First-principles data

Q: What does DFT (r2SCAN) give for Ni3Ti-type HfPd3?
A: The constant-volume heat capacity at 50 K is 34.0 J/(mol K), the constant-volume heat capacity at 100 K is 71.6 J/(mol K), the constant-volume heat capacity at 200 K is 91.2 J/(mol K), the constant-volume heat capacity at 298 K is 96.0 J/(mol K), the constant-volume heat capacity at 600 K is 98.8 J/(mol K) and the constant-volume heat capacity at 1000 K is 99.6 J/(mol K).